We ran r²SCAN on Ru₃AlSi₂ (P4/mmm) and found that its (ρλ)_max (worst transport axis) is 13.5 ×10⁻¹⁶ Ω m².